Simulation summary

The S 2p3/2 core level of Ir2S3 (Pbcn, no. 60) was studied in HSE06 hybrid DFT, where its core-level binding energy referenced to the VBM equals 161.91 eV.

Within HSE06 hybrid DFT, the Al 2p3/2 core level of grossite (Al4CaO7) is found to have a core-level binding energy referenced to the VBM of 71.01 eV.

The O 1s core level of CaFe2O4-type BaLa2O4 (reference: IrO2, in space group 136) was studied in r2SCAN meta-GGA, where its core-level binding energy referenced to the VBM equals 527.22 eV, its core-electron binding energy shift (ΔCEBE) equals -2.78 eV, its initial-state contribution to the core-level shift equals -3.99 eV and its screening contribution to the core-level shift equals 1.21 eV.

Within r2SCAN meta-GGA, the Ni 2p core level of Ta2Ni3S8 (Pbam) (reference: NiAl, in space group 221) is found to have a core-level binding energy referenced to the VBM of 853.07 eV, a core-electron binding energy shift (ΔCEBE) of 0.27 eV, an initial-state contribution to the core-level shift of -0.09 eV and a screening contribution to the core-level shift of 0.35 eV.

Within r2SCAN meta-GGA, the C 1s core level of C9H15GdO12 (Cc, no. 9) (reference: graphite, in space group 194) is found to have a core-level binding energy referenced to the VBM of 283.93 eV, a core-electron binding energy shift (ΔCEBE) of -0.47 eV, an initial-state contribution to the core-level shift of -1.48 eV and a screening contribution to the core-level shift of 1.01 eV.

Within HSE06 hybrid DFT, the B 1s core level of chalcopyrite BCuSe2 (I-42d, no. 122) is found to have a core-level binding energy referenced to the VBM of 189.59 eV.

Within r2SCAN meta-GGA, the Y 3d core level of B1 NY (reference: yttrium, in space group 194) is found to have a core-level binding energy referenced to the VBM of 154.97 eV, a core-electron binding energy shift (ΔCEBE) of -0.83 eV, an initial-state contribution to the core-level shift of -2.29 eV and a screening contribution to the core-level shift of 1.45 eV.

The V 2p core level of wakefieldite (O4VY) (reference: vanadium, in space group 229) was studied in r2SCAN meta-GGA, where its core-level binding energy referenced to the VBM equals 514.30 eV, its core-electron binding energy shift (ΔCEBE) equals 2.20 eV, its initial-state contribution to the core-level shift equals 0.02 eV and its screening contribution to the core-level shift equals 2.18 eV.